compound & symmetry & method & atomic volume [Å3/atom] \\
\hline
La6Mg23Ir & Fm-3m & r²SCAN & 26.2 \\
luzonite Ga3AlAs4 & P-43m & r²SCAN & 22.8 \\
Tl3AcAs2O6 & P-3m1 & r²SCAN & 20.0 \\
intermetallic Y$_3$ScMg & C2/m, #12 & r²SCAN & 29.8 \\